- Mg2BiI [I-42d]: r²SCAN+rVV10 unit cell volume (16 atoms) 588.0 Å³, volume per atom 36.75 Å³
- As5N2S8Cl5 [P1]: r²SCAN+D4 unit cell volume (Z = 1) 510.0 Å³
- Sc2PtNiZn4 [No. 38]: HISS volume of the conventional unit cell (Z = 2) 260.8 Å³, volume per atom 16.30 Å³
- La3RhSe2 [C2/m]: r2SCAN unit-cell volume 683.8 Å³, number of atoms in the cell 24, volume per atom 28.49 Å³
- Si4C3Ge [No. 6]: r2SCAN cell volume V 198.7 Å³, number of atoms in the cell 16
- Hf2Sb [No. 69]: r2SCAN conventional cell volume (Z = 8) 525.4 Å³
- Na2Mg2GeSe [No. 25]: PBEsol unit cell volume (Z = 1) 160.7 Å³
- Ba2ZrTiSe6 [No. 225]: r2SCAN cell volume V 1096 Å³, number of formula units Z 4, volume per atom 27.39 Å³
- Sr4SnSiO8 [No. 22]: PBEsol unit cell volume (56 atoms) 912.1 Å³
- HgS [No. 186]: PBEsol unit cell volume 408.5 Å³, number of atoms in the cell 16
- In3PO7 [No. 160]: AM05 cell volume (hexagonal axes) 463.3 Å³, number of atoms in the cell 33, volume per atom 14.04 Å³
- Bi2RuAlO6 [No. 123]: SevenNet-l3i5 (machine-learned potential) unit cell volume 117.5 Å³, number of formula units Z 1
- HgCd3Se2Te2 [No. 35]: LDA unit-cell volume 484.2 Å³, number of formula units Z 2
- W4SeS7 [No. 160]: GFN1-xTB (tight binding) cell volume (hexagonal axes) 615.6 Å³, number of formula units Z 3
- LiScI4 [No. 12]: PET-MAD-S 1.6+D3(BJ) (machine-learned potential) conventional cell volume 404.4 Å³, number of atoms in the cell 12
- Ti3Ni2Ag3 [P-62m]: MACE-MPA-0 (machine-learned potential) unit-cell volume 124.8 Å³, number of formula units Z 1
- AuCu3-type LaPb3: PBE volume of the unit cell 123.4 Å³, number of formula units Z 1, volume per atom 30.84 Å³
- rock-salt ErSb [Fm-3m]: r2SCAN unit cell volume (Z = 4) 231.0 Å³
- MnB2 [No. 191]: SevenNet-l3i5 (machine-learned potential) (remark: not the ground state) unit-cell volume 22.48 Å³, number of atoms in the cell 3
- RbKMg2BiSb [No. 44]: PBEsol unit-cell volume 798.0 Å³, number of atoms in the cell 24
- Ac3S4 [No. 220]: r2SCAN cell volume 741.2 Å³, number of formula units Z 4
- Lu(H2PO2)3 [No. 148]: PBEsol unit cell volume (hexagonal axes, Z = 6) 1169 Å³
- Na2SnS3 [No. 12]: r²SCAN+rVV10 unit cell volume 498.7 Å³, number of formula units Z 4, volume per atom 20.78 Å³
- Li6Mg3Si2 [No. 25]: HSE06 unit cell volume (Z = 1) 199.5 Å³
- CsAs4F13 [No. 82]: SevenNet-0 (machine-learned potential) conventional cell volume (Z = 2) 654.4 Å³, volume per atom 18.18 Å³
- Pt2CuGa [No. 139]: PBEsol volume of the unit cell 110.1 Å³, number of formula units Z 2
- Pb2SnHf3O9 [No. 123]: PBEsol cell volume 208.1 Å³, number of atoms in the cell 15
- KNbV2O8 [No. 166]: r²SCAN+rVV10 cell volume V (hexagonal axes) 597.2 Å³, number of formula units Z 3
- LaIr4Ge6 [No. 121]: r2SCAN volume of the unit cell 400.2 Å³, number of atoms in the cell 22, volume per atom 18.19 Å³
- CaZrSb2 [P-3m1]: r2SCAN cell volume (Z = 1) 115.4 Å³
- Ti3W3C4 [P3m1]: optPBE-vdW unit cell volume (10 atoms) 124.5 Å³
- Hf3TaNi2 [Fmm2]: HSE06 conventional cell volume 411.4 Å³, number of atoms in the cell 24